Computed values

CrRh4AuGa2 (space group P4/mmm)
functional: r²SCAN
minimum Cr–Rh interatomic distance: 2.58 angstrom
minimum Rh–Ga interatomic distance: 2.58 angstrom
minimum Rh–Au interatomic distance: 2.75 angstrom

TaRu3 (space group Imm2)
functional: r²SCAN
minimum Ta–Ru interatomic distance: 2.67 angstrom
nearest-neighbour spacing d(Ru–Ru): 2.70 angstrom

Ge12Si17P3 (space group P1)
functional: r²SCAN
minimum Si–P interatomic distance: 2.21 angstrom
minimum Ge–P interatomic distance: 2.32 angstrom
nearest-neighbour spacing d(Si–Si): 2.33 angstrom
minimum Ge–Si interatomic distance: 2.37 angstrom

Hf2NbAl (space group P4/mmm)
functional: r²SCAN
minimum Hf–Nb interatomic distance: 2.92 angstrom
minimum Hf–Al interatomic distance: 2.95 angstrom

BaSeF (space group C2/m)
functional: r2SCAN+rVV10
nearest-neighbour spacing d(Se–Se): 2.37 angstrom
minimum Ba–F interatomic distance: 2.66 angstrom

ZrCo2Cu (space group P4/mmm)
functional: r²SCAN
minimum Co–Cu interatomic distance: 2.61 angstrom
minimum Zr–Co interatomic distance: 2.61 angstrom

Na2CeO3 (space group C2/m)
functional: r²SCAN
minimum Ce–O interatomic distance: 2.25 angstrom
minimum Na–O interatomic distance: 2.39 angstrom

Sr3Ag2As4 (space group C2/m)
functional: r2SCAN+rVV10
minimum Ag–As interatomic distance: 2.55 angstrom
minimum Sr–As interatomic distance: 3.20 angstrom

TlAg4F7 (space group P-1)
functional: r²SCAN
minimum Tl–F interatomic distance: 2.15 angstrom
minimum Ag–F interatomic distance: 2.23 angstrom

CsZnVP6O18 (space group P1)
functional: r2SCAN+U
minimum P–O interatomic distance: 1.48 angstrom
minimum V–O interatomic distance: 2.00 angstrom
minimum Zn–O interatomic distance: 2.04 angstrom
minimum Cs–O interatomic distance: 3.08 angstrom

Hf5Ir6Zn (space group Immm)
functional: r²SCAN
minimum Hf–Ir interatomic distance: 2.73 angstrom
minimum Ir–Zn interatomic distance: 2.83 angstrom

HoTl3 (space group Pm-3m)
functional: r²SCAN
minimum Ho–Tl interatomic distance: 3.33 angstrom